DFT results

* SrPt2O4 in I41/a: r2SCAN meta-GGA interband imaginary permittivity ε″ at 0.5 eV 81, interband imaginary permittivity ε″ at 0.75 eV 18, interband imaginary permittivity ε″ at 1 eV 7.3, interband imaginary permittivity ε″ at 1.25 eV 4.8, interband imaginary permittivity ε″ at 1.5 eV 2.8, interband imaginary permittivity ε″ at 2 eV 0.90
* La4Sn2C in I4/mmm: r2SCAN meta-GGA interband imaginary permittivity ε″ at 0.5 eV 28, interband imaginary permittivity ε″ at 0.75 eV 22, interband imaginary permittivity ε″ at 1 eV 19, interband imaginary permittivity ε″ at 1.25 eV 19, interband imaginary permittivity ε″ at 1.5 eV 17, interband imaginary permittivity ε″ at 2 eV 13
* Ca2Zn17 in R-3m: r2SCAN meta-GGA interband imaginary permittivity ε″ at 3 eV 14, interband imaginary permittivity ε″ at 5 eV 3.9
* Sc4ZrNi5 in No. 123: r2SCAN meta-GGA interband imaginary permittivity ε″ at 3 eV 12, interband imaginary permittivity ε″ at 5 eV 11